First-principles data

formula & symmetry & system & functional & result \\
\hline
BaSrMn$_{2}$O$_{5}$ & P4/mmm, no. 123 & at 300 K & r2SCAN+U & median phonon MFP for thermal transport 48 nm; thermal-conductivity-weighted median phonon group velocity 3.3 km s⁻¹; median lifetime of the phonons responsible for heat conduction 14 ps \\
Ga2AlCrSe6 & C2/c & - & r2SCAN & phonon cutoff frequency 322 cm-1; frequency of the uppermost LO branch as q → 0 322 cm-1; mean phonon frequency 171 cm-1; Debye temperature from the mean phonon frequency 328 K; maximum phonon gap width Δω$_{max}$ 0 cm-1; zero-point energy 31.8 meV per atom \\
Zr3CN2 & P63/mmc & - & PET-OMat-S (machine-learned potential) & E$_{form}$ -1.43 eV/atom \\
C$_{7}$H$_{14}$ClN$_{10}$O$_{6}$Sm & P$\bar{1}$, no. 2 & - & r2SCAN+rVV10 shifted to the HSE06 gap & index of refraction at 589 nm along a principal axis tilted 32° from a 1.59; refractive index at 48° from [001] at a wavelength of 589 nm 1.74; index of refraction at 40° to the b-axis for a wavelength of 589 nm 1.81 \\